First-principles data

r2SCAN+U gives BiCrO4 in Cmmm an abs(m_spin) on Cr (SOC) of 2.41 Bohr magnetons.

r2SCAN+rVV10 gives LiPu3Cl8 in R-3m an E_f of -2.36 eV/atom.

r²SCAN predicts that Zr2ON2 in P1 has a 11 component of the elastic stiffness tensor in Voigt notation of 356 GPa, a 12 component of the elastic stiffness tensor in Voigt notation of 139 GPa, a 13 component of the elastic stiffness tensor in Voigt notation of 142 GPa, a 22 component of the elastic stiffness tensor in Voigt notation of 348 GPa, a 23 component of the elastic stiffness tensor in Voigt notation of 147 GPa and a 33 component of the elastic stiffness tensor in Voigt notation of 348 GPa.

PBEsol+U predicts that LiAgCrO4 in I-4 has a calculated bandgap energy of 1.55 eV.

MS-PBEl predicts that Ba2Mo2PO5 in P4/mmm has a mean atomic volume of 14.8 Å^3/atom.

r2SCAN+rVV10 predicts that Mn2TeS6 in C2/m has an AFM ordering temperature (TN) of 152 K, a magnetic transition temperature from mean-field theory (MFT) of 306 K, a Curie–Weiss θ of 115 K, an energy span of the magnon dispersion of 73 meV and a max. magnon speed of 17 km s⁻¹.

r2SCAN+rVV10 gives alpha-Rb2Te a phonon cutoff frequency of 126 cm⁻¹, a highest zone-centre LO frequency of 126 cm⁻¹, a phonon band centre of 66 cm⁻¹, a ΘD from the first moment of the phonon DOS of 127 K, a widest phononic band gap of 0 cm⁻¹ and a zero-point energy (ZPE) of 12.3 meV/atom.

vdW-DF2 gives BaHOBr in P63mc a calculated bandgap energy of 4.18 eV.

HSE gives CuFe2CoNi in P4mm (remark: doubtful: it includes the strain energy of another functional's geometry) an E_f of -0.01 eV/atom.

r²SCAN predicts that kovdorskite (Mg2(PO4)(OH)·3H2O) has an EFG Vzz (P) of 0.37 ×10²¹ V/m² and an EFG asymmetry (P) of 0.58.

r2SCAN+DMFT at 600 K with a fixed double counting gives Pd7B3 in P63mc a magnetic-ion character at the poorer band edge in DMFT, set to 0 if gapless or if a wide band determines the gap of 0.00 %.

r2SCAN+rVV10 predicts that BaYAuTe3 in C2/m has a Ba 5p electron count per atom (filled states) of 6.0, a centre of gravity of the occupied Ba 5p states with respect to the top of the valence band of -13.44 eV, an Y 4d electron count per atom (filled states) of 1.9, an Au 5d electron count per atom (filled states) of 9.8, a centre of gravity of the occupied Au 5d states with respect to the top of the valence band of -3.95 eV and a Te 5s electron count per atom (filled states) of 1.8.

r²SCAN gives Ca2AuAs in Fm-3m an electron Fröhlich parameter αe of 0.218, a polaron binding energy E_pol (electron) of 4.8 meV, an electron polaron effective mass of 0.17 m0, a hole polaron coupling constant (Froehlich alpha) of 0.142, a hole-polaron binding energy Eb of 3.1 meV and an effective mass of the hole polaron of 0.10 m0.

r²SCAN gives In3Sn in C2/m a perceptual lightness L* of 95, an a* value of 0.00, a colour coordinate b* of 0.00 and a CIELAB chroma C* of 0.00.

r2SCAN+rVV10 gives Rb4Ce3NpTe8 in R-3m a mean atomic volume of 39.5 Å^3/atom.

MS0 predicts that Be3Hg2ZnTe6 in P3m1 has a me* of 0.10 m0.

HSE06+D3(BJ) predicts that ZrPtSe2Te2 in P-3m1 has a calculated bandgap energy of 0.00 eV.

r²SCAN gives BaFeGa3 in Pm-3m an EFG Vzz (Ba) of 0.00 ×10²¹ V/m², an EFG Vzz (Fe) of 0.00 ×10²¹ V/m², an EFG Vzz (Ga) of -15.4 ×10²¹ V/m², an EFG asymmetry (Ga) of 0.00, an absolute value of the nuclear quadrupole coupling constant of gallium of 63.7 MHz and a Ga NQR frequency ν_NQR (highest line) of 31.9 MHz.

r²SCAN predicts that Al2(HPO3)3 in P63/m (at 600 K) has a median speed of the phonons responsible for heat conduction along the hardest heat-flow direction of 2.1 km s⁻¹ and a median phonon lifetime (heat-carrying modes, minimum-κ direction) of 6.8 ps.

r2SCAN+rVV10 predicts that a random substitutional alloy of Ca4BiSbO in I4/mmm has a mean atomic volume of 25.7 Å^3/atom.

r²SCAN gives Ti3In in Pm-3n a Poisson's ratio (Voigt–Reuss–Hill average) of 0.281, an aggregate compressional wave velocity VP of 5.698 km s⁻¹, a polycrystalline transverse sound velocity of 3.145 km s⁻¹ and a Debye temperature ΘD from the average sound velocity of 398.3 K.

r²SCAN predicts that ScGaTeO6 in P-31c has an rms vibrational amplitude of scandium along a single axis at T = 0 K of 0.041 Å, an rms vibrational amplitude of gallium along a single axis at T = 0 K of 0.036 Å, an rms vibrational amplitude of tellurium along a single axis at T = 0 K of 0.027 Å and an rms vibrational amplitude of oxygen along a single axis at T = 0 K of 0.052 Å.

r2SCAN+rVV10 predicts that LiTl2CuSiTe4 in Ima2 (no spin) has a calculated bandgap energy of 0.49 eV.

r²SCAN predicts that BaMg2AuIn in I4mm has an average Bader charge of Ba of 1.24 e, an average Bader charge of Mg of 1.34 e, an average Bader charge of Au of -2.23 e and an average Bader charge of In of -1.68 e.